YbYInH$_2$ in I4mm, #107 was studied in DFT (r2SCAN), where its magnetic moment equals 0.00 μB per formula unit.
AuCu3-type YSn3 in Pm-3m was studied in DFT (r2SCAN), where its magnetic moment equals 0.00 μB per formula unit.